Calculated properties

* VLi2Br4 (space group Cmmm): r2SCAN+U constant-volume heat capacity at 50 K 63.0 J/(mol K), constant-volume heat capacity at 100 K 121.1 J/(mol K), constant-volume heat capacity at 200 K 156.8 J/(mol K), constant-volume heat capacity at 298 K 165.9 J/(mol K), constant-volume heat capacity at 600 K 172.2 J/(mol K), constant-volume heat capacity at 1000 K 173.6 J/(mol K)
* alpha-(UO2)2(C2O4)(OH)2·2H2O: r2SCAN+rVV10 constant-volume heat capacity at 50 K 68 J/(mol K), constant-volume heat capacity at 100 K 150 J/(mol K), constant-volume heat capacity at 200 K 251 J/(mol K), constant-volume heat capacity at 298 K 317 J/(mol K), constant-volume heat capacity at 600 K 420 J/(mol K), constant-volume heat capacity at 1000 K 473 J/(mol K)